Computed values

r2SCAN gives Fe7Y2 [R-3m, no. 166] an energy above hull of 26 meV/atom, a cohesive energy of 4.53 eV/atom, a states at Fermi level of 0.65 per eV per atom, an unenhanced Sommerfeld coefficient of 13.77 mJ/(mol K²) and a density of 6.77 g/cm³.
r2SCAN gives AlAu3Sr2Ge4 [P-4m2, no. 115] an energy above hull of 43 meV/atom, a cohesive energy of 3.81 eV/atom, a states at Fermi level of 0.27 per eV per atom, an unenhanced Sommerfeld coefficient of 6.3 mJ/(mol K²), a density of 8.48 g/cm³ and a formation energy with spin-orbit coupling of -0.528 eV/atom.
PBEsol+DMFT predicts that AgCu2GaS4 [Pmn21] has an electronic heat capacity coefficient γ of 15.632 mJ/(mol K²).
PBEsol+DMFT predicts that Co6TiTa [P4/nmm, no. 129] (2/2 SL) has an electronic heat capacity coefficient γ of 44.984 mJ/(mol K²).
r2SCAN gives Hf2ScSi2 [P4/mbm, no. 127] an energy above hull of 54 meV/atom, a cohesive energy of 6.00 eV/atom, a states at Fermi level of 0.64 per eV per atom, an unenhanced Sommerfeld coefficient of 7.55 mJ/(mol K²), a density of 8.36 g/cm³ and a formation energy with spin-orbit coupling of -0.784 eV/atom.
r2SCAN gives Au3Ta [Pmmn, no. 59] an energy above hull of 60 meV/atom, a cohesive energy of 4.57 eV/atom, a states at Fermi level of 0.32 per eV per atom, an unenhanced Sommerfeld coefficient of 3.00 mJ/(mol K²), a density of 18.58 g/cm³ and a formation energy with spin-orbit coupling of -0.049 eV/atom.
r2SCAN+rVV10 predicts that ZnHg2Se3 [Cc, no. 9] has a vibrational entropy (50 K) of 69.0 J/(mol K), a vibrational entropy (100 K) of 132.6 J/(mol K), a vibrational entropy (200 K) of 221.4 J/(mol K), a vibrational entropy (298 K) of 277.8 J/(mol K), a vibrational entropy (600 K) of 380.4 J/(mol K) and a vibrational entropy (1000 K) of 456.6 J/(mol K).
r2SCAN predicts that GaIr6Fe [P4/mmm, no. 123] has an energy above hull of 96 meV/atom, a cohesive energy of 6.36 eV/atom, a states at Fermi level of 0.90 per eV per atom, an unenhanced Sommerfeld coefficient of 16.88 mJ/(mol K²), a density of 18.95 g/cm³ and a formation energy with spin-orbit coupling of -0.083 eV/atom.
PBEsol+DMFT predicts that Co2Mn13 [C2/m, no. 12] (P = 7.5 GPa) has an electronic heat capacity coefficient γ of 91.35 mJ/(mol K²).
r2SCAN+rVV10 predicts that Cs2GeCl6 [Fm-3m] has an isochoric heat capacity (50 K) of 87.3 J/(mol K), an isochoric heat capacity (100 K) of 151.2 J/(mol K), an isochoric heat capacity (200 K) of 198.9 J/(mol K), an isochoric heat capacity (298 K) of 211.5 J/(mol K), an isochoric heat capacity (600 K) of 221.4 J/(mol K) and an isochoric heat capacity (1000 K) of 223.2 J/(mol K).
PBEsol+DMFT gives Zn2Ti [P-3m1, no. 164] an electronic heat capacity coefficient γ of 5.580 mJ/(mol K²).
Measurements on CeRh2Si2 (I4/mmm) find a Sommerfeld coefficient of 23 mJ/(mol K²). r2SCAN gives CeRh2Si2 [I4/mmm] an energy above hull of 0.0 meV/atom, a cohesive energy of 5.96 eV/atom, a states at Fermi level of 0.66 per eV per atom, an unenhanced Sommerfeld coefficient of 7.80 mJ/(mol K²) and a density of 7.91 g/cm³.
r2SCAN gives ScNiS2 [P3m1, no. 156] an energy above hull of 80 meV/atom, a cohesive energy of 5.08 eV/atom, a states at Fermi level of 0.54 per eV per atom, an unenhanced Sommerfeld coefficient of 5.12 mJ/(mol K²) and a density of 4.06 g/cm³.
PET-OMAD-S (machine-learned potential) gives SrAl2S4 (strontium thioaluminate) [I422, no. 97] an entropy at 298.15 K of 197.82 J/(mol K).
r2SCAN predicts that V2Nb5Ti5 [C2/m, no. 12] has an energy above hull of 59 meV/atom, a cohesive energy of 5.37 eV/atom, a states at Fermi level of 1.37 per eV per atom, an unenhanced Sommerfeld coefficient of 38.9 mJ/(mol K²) and a density of 6.50 g/cm³.
r2SCAN gives NaAgC2N2 [C2/c, no. 15] a vibrational entropy (50 K) of 32.4 J/(mol K), a vibrational entropy (100 K) of 69.0 J/(mol K), a vibrational entropy (200 K) of 131.4 J/(mol K), a vibrational entropy (298 K) of 177.0 J/(mol K), a vibrational entropy (600 K) of 265.8 J/(mol K) and a vibrational entropy (1000 K) of 334.8 J/(mol K).
r2SCAN gives AlMg14Y [Amm2, no. 38] an energy above hull of 51 meV/atom, a cohesive energy of 2.00 eV/atom, a states at Fermi level of 0.40 per eV per atom, an unenhanced Sommerfeld coefficient of 15.0 mJ/(mol K²) and a density of 2.07 g/cm³.
r2SCAN predicts that Pd4Zr2HfP4 [Pm, no. 6] has an energy above hull of 11 meV/atom, a cohesive energy of 5.38 eV/atom, a states at Fermi level of 0.10 per eV per atom, an unenhanced Sommerfeld coefficient of 2.8 mJ/(mol K²), a density of 8.18 g/cm³ and a formation energy with spin-orbit coupling of -1.045 eV/atom.
r2SCAN gives Ti2CuZn5 [I4/mmm] an energy above hull of 51 meV/atom, a cohesive energy of 2.77 eV/atom, a states at Fermi level of 0.35 per eV per atom, an unenhanced Sommerfeld coefficient of 6.56 mJ/(mol K²) and a density of 7.10 g/cm³.
r2SCAN gives Ir2NiS4 [Fd-3m, no. 227] an energy above hull of 18 meV/atom, a cohesive energy of 4.87 eV/atom, a states at Fermi level of 0.44 per eV per atom, an unenhanced Sommerfeld coefficient of 7.21 mJ/(mol K²), a density of 8.14 g/cm³ and a formation energy with spin-orbit coupling of -0.484 eV/atom.
r2SCAN gives Cu5Zr3 [P4/mmm, no. 123] an energy above hull of 61 meV/atom, a cohesive energy of 4.69 eV/atom, a states at Fermi level of 0.40 per eV per atom, an unenhanced Sommerfeld coefficient of 7.60 mJ/(mol K²) and a density of 7.78 g/cm³.
r2SCAN predicts that InAu5Ag5 [P-1, no. 2] has an energy above hull of 82 meV/atom, a cohesive energy of 3.11 eV/atom, a states at Fermi level of 0.27 per eV per atom, an unenhanced Sommerfeld coefficient of 6.9 mJ/(mol K²), a density of 13.43 g/cm³ and a formation energy with spin-orbit coupling of -0.027 eV/atom.
r2SCAN+U predicts that CaTiF5 [C2/c] has a vibrational entropy (50 K) of 14.7 J/(mol K), a vibrational entropy (100 K) of 51.1 J/(mol K), a vibrational entropy (200 K) of 121.1 J/(mol K), a vibrational entropy (298 K) of 176.4 J/(mol K), a vibrational entropy (600 K) of 287.0 J/(mol K) and a vibrational entropy (1000 K) of 373.8 J/(mol K).
r2SCAN gives Y2Cu12Al5 [R-3m] an energy above hull of 49 meV/atom, a cohesive energy of 4.12 eV/atom, a states at Fermi level of 0.44 per eV per atom, an unenhanced Sommerfeld coefficient of 19.9 mJ/(mol K²) and a density of 6.60 g/cm³.